DFT results

We ran r2SCAN + spin-orbit coupling on LiAuGa2Se4 (space group I-4) and found that its r2SCAN Eg w/ SOC is 1.12 eV.

We ran r2SCAN meta-GGA on InMn6Mo3Si2 (space group Immm) and found that its calculated band gap is 0.0 eV.

When F on the O site (F_{O}) in tetragonal BiOCl (space group P4/nmm) (in the growth that favours it most) is calculated with r2SCAN+rVV10 with HSE06 band edges, the energy of formation for net charge +1 with the electron chemical potential at the VBM is -2.53 eV, the energy of formation for net charge 0 with the electron chemical potential at the VBM is 1.04 eV and the energy of formation for net charge -1 with the electron chemical potential at the VBM is 5.16 eV.

We ran r2SCAN meta-GGA on Zr3MgN (space group Cmcm) and found that its ħω_p (intraband, unscreened) is 2.91 eV, its minimum unscreened plasma energy over polarizations is 1.90 eV, its energy of the lowest plasmon mode is 14.89 eV, its plasmonic FOM (−Re ε/Im ε) at 633 nm is 0.11, its αs (opaque sample) is 46 % and its luminous transmittance T_lum for a 10 nm thin film is 27 %.

When holes in ZrCuSiP (space group P4/nmm) is calculated with HSE06 + spin-orbit coupling, the Seebeck coefficient at 900 K and a carrier concentration of 1e+18 cm⁻³ is -15 μV/K, the Seebeck coefficient at 900 K and a carrier concentration of 1e+19 cm⁻³ is -15 μV/K and the Seebeck coefficient at 900 K and a carrier concentration of 1e+20 cm⁻³ is -15 μV/K.

When Sr2CaAl9 (space group R-3m) is calculated with r2SCAN meta-GGA, the (ρλ)_max (worst transport axis) is 20.9 ×10⁻¹⁶ Ω m².

When PbRbAsCl6 (space group P312) is calculated with r2SCAN+rVV10, the magnitude of the Cl quadrupole coupling constant is 23.1 MHz and the position of the highest-frequency peak in the chlorine NQR spectrum is 12.2 MHz.

We ran vdW-DF-cx on Sr3BaTe4 (space group Pm-3m) and found that its calculated band gap is 1.6 eV.